{"compound": "rhombohedral TlDySe₂", "space_group": "R3̄m", "system": "Dy monovacancy, in the growth that favours it most", "method": "r2SCAN+rVV10 with HSE06 band edges", "formation energy for E_F in the middle of the band gap [eV]": -1.34}
{"compound": "hexagonal GaS", "space_group": "P6̄m2", "system": "S monovacancy, site 2g at 0 0 0.35, in the growth that favours it most", "method": "r2SCAN+rVV10 with HSE06 band edges", "formation energy for E_F in the middle of the band gap [eV]": 1.59}
{"compound": "Sr2GeO4", "space_group": "P21/c", "system": "interstitial H, in the growth that favours it most", "method": "r2SCAN with HSE06 band edges", "formation energy for E_F in the middle of the band gap [eV]": 0.53}
{"compound": "rhombohedral KScO₂", "space_group": "R3̄m", "system": "Sc self-interstitial, in the growth that favours it most", "method": "r2SCAN with HSE06 band edges", "remark": "further charges may be stable", "formation energy for E_F in the middle of the band gap [eV]": 3.83}
{"compound": "monoclinic Bi₆HfO₈(PO₄)₂", "space_group": "C2", "system": "Cl dopant on an O site, site 4c at 0.14 0.46 0.41, in the growth that favours it most", "method": "r2SCAN with HSE06 band edges", "formation energy for E_F in the middle of the band gap [eV]": 2.18}
{"compound": "monoclinic K₂ThSeS₂", "space_group": "C2/m", "system": "N dopant on a S site, in the growth that favours it most", "method": "r2SCAN+rVV10 with HSE06 band edges", "remark": "further charges may be stable", "formation energy for E_F in the middle of the band gap [eV]": 1.49}
{"compound": "NaBaPdH3", "space_group": "P63/mmc", "system": "Na vacancy, in equilibrium with the phases into which the crystal would decompose", "method": "r2SCAN with HSE06 band edges", "formation energy for E_F in the middle of the band gap [eV]": 0.85}